We ran rVV10 on CoSn2I6 [No. 12] and found that its lowest optical phonon frequency at Γ (imaginary shown as negative) is 15.90 cm⁻¹.
When magnesium incorporated on the aluminum sublattice (Mg_Al) in orthorhombic yttrium orthoaluminate (at the allowed chemical potentials that minimize its formation energy) is calculated with r2SCAN with HSE06 band edges (remark: further charges may be stable), the E_form (EF at midgap) is -0.87 eV.
We ran r2SCAN+U on ZrTiO3 [No. 29] and found that its cell volume per atom is 11.8 Å³ per atom.
We ran r²SCAN on BaPr2ZnO5 [No. 140] (temperature: 600 K) and found that its frequency ω at which the normalized cumulative κL of 100 nm grains reaches 50% is 63 cm⁻¹ and its frequency ω at which the normalized cumulative κL of 100 nm grains reaches 90% is 254 cm⁻¹.
When Mg3BiN [No. 12] is calculated with r²SCAN, the N(EF) is 0.19 per eV per atom.
We ran r²SCAN on TiRh3Ga2 [No. 65] and found that its cell volume per atom is 13.9 Å³ per atom.
We ran r2SCAN with spin–orbit coupling on electron carriers in Ruddlesden-Popper Rb3Cd2Cl7 and found that its Seebeck coefficient (1e+18 cm⁻³ doping, 600 K) is -506 μV K⁻¹, its Seebeck coefficient (1e+19 cm⁻³ doping, 600 K) is -309 μV K⁻¹ and its Seebeck coefficient (1e+20 cm⁻³ doping, 600 K) is -125 μV K⁻¹.
We ran r²SCAN on vanadium mononitride [No. 109] (remark: may be too low, without LO-TO splitting) and found that its high-frequency edge of the phonon DOS is 687 cm⁻¹.
When Fr2KScI6 [No. 225] is calculated with r2SCAN+rVV10, the closest Sc–I contact distance is 2.87 Å, the closest K–I contact distance is 3.27 Å and the closest Fr–I contact distance is 4.35 Å.
When Fe5O2F8 [No. 4] is calculated with r2SCAN+U, the 11 component of the elastic stiffness tensor in Voigt notation is 181 GPa, the 12 component of the elastic stiffness tensor in Voigt notation is 102 GPa, the 13 component of the elastic stiffness tensor in Voigt notation is 94.0 GPa, the 22 component of the elastic stiffness tensor in Voigt notation is 144 GPa, the 23 component of the elastic stiffness tensor in Voigt notation is 101 GPa and the 33 component of the elastic stiffness tensor in Voigt notation is 168 GPa.
When interstitial H in Zr2TiN [Immm] is calculated with r²SCAN, the binding energy (BE) of one additional H atom is 0.76 eV, the relaxation volume of one H interstitial is 0.6 Å^3 and the Δμ_tot of the cell upon incorporation of a single H atom is 0.00 Bohr magnetons.
We ran r2SCAN+rVV10 shifted to the HSE06 gap on Na3Np2SbTe6 [No. 12] and found that its refractive index extrapolated to infinite wavelength is 2.96, its electronic contribution to the dielectric constant is 8.74, its optical constant n at 589 nm is 3.82, its birefringence in the long-wavelength limit is 0.354, its birefringence at 589 nm is 1.261 and its energy at which direct absorption first reaches 1 per micrometre is 1.98 eV.
When Zr4Rh4BiSb3 [No. 215] is calculated with GGA-PBEsol, the computed energy band gap is 1.18 eV.
We ran r²SCAN on SrCa2Zn3 [No. 123] and found that its Zn 3d electron count per atom (filled states) is 10 and its occupied Zn 3d band center relative to the Fermi level is -7.16 eV.
When the (001) surface of manganese selenite [No. 14] (top layer O, then Se, from the bulk band edges) is calculated with r2SCAN+U, the surface ionization potential (IP) is 5.94 eV.
We ran r2SCAN+rVV10 on K2MgPuSe4 [No. 10] and found that its cell volume per atom is 27.5 Å³ per atom.